Compound; Symmetry; Functional; Mean Bader basin volume (Th) [Å³]; Mean Bader basin volume (Cu) [Å³]; Mean Bader basin volume (Si) [Å³]
ThCu2Si2; I4/mmm; r²SCAN; 21.3; 13.7; 17.0